Mg3TeSe2 in Cmc21, orthorhombic; DFT (r2SCAN); theoretical E_g: 3.16 eV
Pm-3m CsCl(110) on P21/c As2S3(010); r2SCAN+rVV10; work of interfacial separation: 0.302 J m⁻²; shortest distance across the interface: 3.25 Å; interface dipole (ID): -0.505 eV
Ba2CaBi2 in Cmc21, orthorhombic, V_Ba, 4a site, fractional coordinates 0, 0.04, 0, growth limit where the defect forms most readily; r2SCAN+rVV10 with HSE06 band edges; formation energy in the -2 charge state with the Fermi level at the valence band maximum: 3.55 eV
Ta4Cu3 in P6/mmm; EAM (force field); second-order elastic constant C44: 5.01 GPa; VRH Poisson's ratio: 0.402; polycrystalline P-wave velocity: 3.339 km/s; speed of sound (shear waves, polycrystal): 1.350 km/s; elastic-constant Debye temperature T_D: 183.1 K